DFT results

OsO₃ (space group #14) was studied in r2SCAN+rVV10, where its unit cell volume equals 908.8 Å³ and its number of atoms in the cell equals 80.
CsGaF₃ (space group #225) was studied in DFT (r2SCAN), where its unit-cell volume (Z = 8) equals 716.0 Å³ and its volume per atom equals 17.90 Å³.
Within DFT-PBEsol, P₂Se₅ (space group #43) is found to have a conventional cell volume of 1577 Å³, a number of formula units Z of 8 and a volume per atom of 28.16 Å³.
Within r2SCAN+rVV10, VF₄ (space group #53) is found to have a volume of the conventional unit cell (10 atoms) of 121.0 Å³ and a volume per atom of 12.10 Å³.
ReMoO6 (space group P4/nmm) was studied in SevenNet-l3i5 (machine-learned potential), where its volume of the conventional unit cell (16 atoms) equals 226.9 Å³.
BeSe (space group #136) was studied in DFT (r2SCAN), where its cell volume V (Z = 4) equals 144.0 Å³ and its volume per atom equals 18.00 Å³.
Co₅Ni₇ (space group #12) was studied in MEAM (force field), where its unit cell volume equals 264.2 Å³, its number of formula units Z equals 2 and its volume per atom equals 11.01 Å³.
Ac₂SeTeH₂ (space group #164) was studied in SevenNet-l3i5 (machine-learned potential), where its cell volume V equals 142.6 Å³ and its number of formula units Z equals 1.